Calculated properties

When a cobalt-for-tin substitution (Co_Sn) in copper aluminum tin selenide (CuAlSnSe4) (space group I-4) is calculated with r2SCAN+rVV10 with HSE06 band edges, the E_ZPL (electron capture, initial charge 0) is 1.06 eV, the lattice relaxation energy for electron capture by the 0 charge state is 0.06 eV, the luminescence band maximum for radiative capture of an electron by the defect with charge 0 is 1.00 eV and the FWHM at 300 K of the luminescence from electron capture by a centre of charge 0 is 0.13 eV.

We ran r2SCAN with HSE06 band edges on a vacancy on the fluorine sublattice (V_F) in F1 N1 Sr2 (space group Fd-3m) and found that its E_ZPL (electron capture, initial charge +1) is 1.46 eV, its lattice relaxation energy for electron capture by the +1 charge state is 0.53 eV, its mean phonon energy E_ph for capture of an electron by the +1 charge state is 38 meV, its lower limit of the Huang-Rhys parameter for electron capture at q = +1 is 14.0, its classical barrier height E_b for radiationless electron capture at defect charge +1 is 0.41 eV and its luminescence band maximum for radiative capture of an electron by the defect with charge +1 is 0.93 eV.

We ran HSE on a lanthanum-for-barium substitution (La_Ba) in orthorhombic perovskite BaTiO3 (remark: further charges may be stable; By its imaginary polar vibration the perfect crystal would distort at 0 K, and these numbers are for the undistorted form) and found that its zero-phonon line for hole capture in charge state 0 is 3.54 eV, its lattice reorganization energy λ (h⁺ capture, initial q = 0) is 0.95 eV, its mean phonon energy ħω for hole capture at q = 0 is 78 meV, its lower-bound estimate of the Huang–Rhys parameter S for hole trapping in charge state 0 is 12.3, its classical nonradiative hole-trapping barrier (defect charge 0 before capture) is 1.76 eV and its emission peak energy for radiative hole capture in charge state 0 is 2.59 eV.

We ran r2SCAN with HSE06 band edges on K on Ba's site in Ba2DySbO6 (space group Fm-3m) (remark: further charges may be stable) and found that its E_ZPL (electron capture, initial charge 0) is 5.05 eV, its lattice relaxation energy for electron capture by the 0 charge state is 1.03 eV, its mean phonon energy E_ph for capture of an electron by the 0 charge state is 51 meV, its lower limit of the Huang-Rhys parameter for electron capture at q = 0 is 20.1, its classical barrier height E_b for radiationless electron capture at defect charge 0 is 3.91 eV and its luminescence band maximum for radiative capture of an electron by the defect with charge 0 is 4.02 eV.

When a fluorine-for-oxygen substitution (F_O) in cubic Y2O3 (space group Ia-3) is calculated with HSE (remark: further charges may be stable), the zero-phonon line for hole capture in charge state 0 is 5.06 eV, the lattice reorganization energy λ (h⁺ capture, initial q = 0) is 1.25 eV, the mean phonon energy ħω for hole capture at q = 0 is 50 meV, the lower-bound estimate of the Huang–Rhys parameter S for hole trapping in charge state 0 is 24.8, the classical nonradiative hole-trapping barrier (defect charge 0 before capture) is 2.91 eV and the emission peak energy for radiative hole capture in charge state 0 is 3.81 eV.

We ran r2SCAN with HSE06 band edges on a titanium-for-silicon substitution (Ti_Si) in γ-Si3N4 (site 8a at 0.12 0.12 0.12) and found that its zero-phonon line for hole capture in charge state -1 is 4.32 eV, its lattice reorganization energy λ (h⁺ capture, initial q = -1) is 0.72 eV, its mean phonon energy ħω for hole capture at q = -1 is 109 meV, its lower-bound estimate of the Huang–Rhys parameter S for hole trapping in charge state -1 is 6.6, its classical nonradiative hole-trapping barrier (defect charge -1 before capture) is 4.50 eV and its emission peak energy for radiative hole capture in charge state -1 is 3.60 eV.

We ran r2SCAN with HSE06 band edges on antisite aluminum on the copper sublattice (Al_Cu) in Al1 B1 Cu2 S4 (space group I-4) (site 2a at 0 0 0) (remark: further charges may be stable) and found that its zero-phonon line for hole capture in charge state 0 is 1.63 eV, its lattice reorganization energy λ (h⁺ capture, initial q = 0) is 0.57 eV, its mean phonon energy ħω for hole capture at q = 0 is 38 meV, its lower-bound estimate of the Huang–Rhys parameter S for hole trapping in charge state 0 is 15.2, its classical nonradiative hole-trapping barrier (defect charge 0 before capture) is 0.48 eV and its emission peak energy for radiative hole capture in charge state 0 is 1.05 eV.

When antisite zinc on the tellurium sublattice (Zn_Te) in zinc beryllium telluride (Zn3BeTe4) (space group P-43m) is calculated with r2SCAN+rVV10 with HSE06 band edges, the E_ZPL (electron capture, initial charge 0) is 1.43 eV, the lattice relaxation energy for electron capture by the 0 charge state is 0.35 eV, the mean phonon energy E_ph for capture of an electron by the 0 charge state is 26 meV, the lower limit of the Huang-Rhys parameter for electron capture at q = 0 is 13.5, the classical barrier height E_b for radiationless electron capture at defect charge 0 is 0.83 eV and the luminescence band maximum for radiative capture of an electron by the defect with charge 0 is 1.08 eV.